| formula | symmetry | system | method | remark | result |
|---|---|---|---|---|---|
| Sn4TeS3 | Pm | electrons | r²SCAN + SOC | The undoped crystal's own electrons and holes change the coefficient by 10 μV/K or more up to 10¹⁸ per cm³ at 600 K and up to 10¹⁹ at 900 K, and the second set's often at heavier doping and lower temperature too. Those values hang on the gap, and on giving electrons and holes the same relaxation time. r2SCAN usually makes a gap too narrow. HSE06 gives these bands a gap of 0.66 eV | Seebeck coefficient at 600 K (doping 1e+18 per cm³) -479 μV/K; Seebeck coefficient at 600 K (doping 1e+19 per cm³) -400 μV/K; Seebeck coefficient at 600 K (doping 1e+20 per cm³) -216 μV/K; Seebeck coefficient at 600 K (doping 1e+21 per cm³) -97 μV/K |
| lanthanum oxyorthosilicate (La$_{2}$SiO$_{5}$) | C2/c, no. 15 | Pm$_{\mathrm{La}}$, Wyckoff site 8f, x = 0.15, y = 0.12, z = 0.83, optimal growth conditions for forming this defect | r²SCAN with HSE06 band edges | - | formation energy with Fermi level at valence band top (charge +3) -2.52 eV; formation energy with Fermi level at valence band top (charge 0) 0.03 eV |